[hybrid HSE06, quasi-harmonic to first order] orthorhombic CuInSnSe4 in Imma: orientationally averaged CLTE at room temperature calculated with HSE06 = 13.6 10⁻⁶/K, HSE06 average coefficient of linear thermal expansion between 300 and 1000 K = 14.0 10⁻⁶/K, thermodynamic Grüneisen parameter at room temperature calculated with the HSE06 hybrid functional = 1.50, HSE06-calculated thermal pressure slope α_V·K_T at room temperature = 2.46 MPa/K